| crystal | symmetry | functional | result |
|---|---|---|---|
| Sn3MgCs2Se8 | P212121 | AM05 | unit cell volume 2047 Å³; number of atoms in the cell 56; volume per atom 36.55 Å³ |
| In2AuZr | P4/mmm | SevenNet-0 (machine-learned potential) | unit cell volume 85.65 Å³; number of atoms in the cell 4 |
| ordered InP0.4As0.6 | I-4m2 | GGA-PBEsol | unit cell volume (20 atoms) 540.9 Å³; volume per atom 27.04 Å³ |
| Li5NaSb2 | P-4m2 | r²SCAN | unit cell volume 155.8 Å³; number of formula units Z 1 |
| nickel monoaluminide | P213 | GGA-PBE | unit cell volume 99.24 Å³; number of formula units Z 4; volume per atom 12.40 Å³ |
| Mg3Sr2O5 | Immm | HSE06 | unit cell volume 257.4 Å³; number of formula units Z 2 |
| manganese(II) bromide | P-1 | r²SCAN+rVV10 | unit cell volume (18 atoms) 465.5 Å³; volume per atom 25.86 Å³ |
| CuLi6Cl8 | Fm-3m | GGA-PBE | unit cell volume (Z = 4) 1084 Å³ |